Calculated properties

SrLa2O4 (Pnma), at 300 K
functional: DFT (r2SCAN)
lattice thermal conductivity within one 100 nm grain (a): 1.2 W/(m K)
lattice thermal conductivity within one 100 nm grain (b): 2.2 W/(m K)
lattice thermal conductivity within one 100 nm grain (c): 1.1 W/(m K)